Computed values

| crystal | symmetry | theory | result |
|---|---|---|---|
| ordered Si0.375Ge0.625 | #215 | GFN1-xTB (tight binding) | unit cell volume 187.3 Å³; number of atoms in the cell 8 |
| Ni2CuAl3 | #156 | HSE03 | volume of the conventional unit cell (6 atoms) 78.07 Å³ |
| yttrium sesquisulfide (Y2S3) | #70 | PET-OMat-S (machine-learned potential) | unit cell volume 2091 Å³; number of atoms in the cell 80; volume per atom 26.14 Å³ |
| yttrium orthoscandate (YScO3) | #167 | r2SCAN meta-GGA | cell volume (hexagonal axes) 373.4 Å³; number of formula units Z 6 |
| ordered Si0.5Sn0.5 | #58 | DFT (PBEsol) | unit-cell volume (8 atoms) 213.9 Å³ |
| TaVO5 | #10 | DFT (PBEsol) | cell volume V 175.4 Å³; number of atoms in the cell 14 |
| Cs2AgRhF6 | #225 | r2SCAN meta-GGA | unit cell volume (Z = 4) 691.6 Å³; volume per atom 17.29 Å³ |
| Mn7O4F6 | #119 | r2SCAN+U | unit cell volume 419.9 Å³; number of formula units Z 2 |
| Cu3W2Cl9 | #1 | r2SCAN+rVV10 | unit cell volume 290.8 Å³; number of atoms in the cell 14; volume per atom 20.77 Å³ |
| NbTe2 | P63/mmc | DFT-LDA | volume of the conventional unit cell (6 atoms) 148.5 Å³ |
| BSi2Sb | #122 | PET-OMAD-S (machine-learned potential) | unit cell volume 290.4 Å³; number of formula units Z 4 |
| disodium sulfite (Na2SO3) | #147 | r2SCAN+D4 | cell volume V 153.6 Å³; number of formula units Z 2 |
| SrYScTe4 | P2/m | r2SCAN meta-GGA | volume of the unit cell 252.8 Å³; number of formula units Z 1; volume per atom 36.12 Å³ |
| SrCrCl4 | #140 | r2SCAN+U | volume of the conventional unit cell 621.8 Å³; number of formula units Z 4 |
| SrHfPt2 | #123 | OFR2 | cell volume V 83.80 Å³; number of formula units Z 1 |
| BaMoAsO6 | #149 | HSE06 hybrid DFT | cell volume V 129.8 Å³; number of formula units Z 1 |